DFT results

[PBEsol] NiAl [R-3m]: conventional cell volume (hexagonal axes) = 70.37 Å³, number of formula units Z = 3, volume per atom = 11.73 Å³
[r²SCAN] Zr-W compound Zr3W [Immm]: conventional cell volume = 169.1 Å³, number of formula units Z = 2